Computed values

| Compound | Functional | Cell volume [Å³] | Number of formula units Z |
|---|---|---|---|
| Ti2ZnC MAX phase | DFT (r2SCAN) | 109.5 | 2 |